First-principles data

With DFT-PBEsol, we obtain for CoHf₂N₂ in Fmmm a conventional cell volume of 226.5 Å³ and a number of atoms in the cell of 20.

With rev-vdW-DF2, we obtain for Ga₃CuAs₂Se₂ in P4̄m2 a unit cell volume (8 atoms) of 182.1 Å³.

Calculations on HfVP in Pnma with DFT (r2SCAN) yield a volume of the unit cell (12 atoms) of 178.2 Å³.

With PBE+D3(BJ), we obtain for In4Se3S in Pm a conventional cell volume (8 atoms) of 228.5 Å³.

With hybrid DFT (HSE06), we obtain for NaAcPb2S4 in I4/mmm a unit cell volume of 427.8 Å³ and a number of atoms in the cell of 16.

Calculations on ZnCd₂Se₃ in I4̄m2 with PET-OMAD-S (machine-learned potential) yield a cell volume V (Z = 2) of 313.3 Å³.

Calculations on RuFe₃Sc₄ in Im3̄m with DFT-PBEsol yield a cell volume of 241.9 Å³, a number of atoms in the cell of 16 and a volume per atom of 15.12 Å³.

With DFT (r2SCAN), we obtain for Hf₃Co₂Ge₄ in C2/m a cell volume of 286.7 Å³ and a number of atoms in the cell of 18.

Calculations on Au₃Ba₄Ge₂₀ in Pm3̄n with vdW-DF2 yield a conventional cell volume of 1488 Å³ and a number of formula units Z of 2.

Calculations on NaBiTi2O6 in P4mm with DFT (r2SCAN) yield a cell volume of 126.3 Å³ and a number of atoms in the cell of 10.

Calculations on CoI₃ in R3̄ with vdW-DF-cx yield a unit cell volume (hexagonal axes, 24 atoms) of 712.9 Å³.

Calculations on Hg₂Cd₃Se₄Te in Imm2 with r2SCAN+D3(BJ)-ATM+SOC yield a unit-cell volume of 595.4 Å³ and a number of atoms in the cell of 20.